Calculated properties

Compound  Functional  Remark  Real part of the refractive index at 1550 nm
glassy Ge₅₀Ga₆Te₄₄  r2SCAN with HSE06's shift  a learned potential made the glass  4.656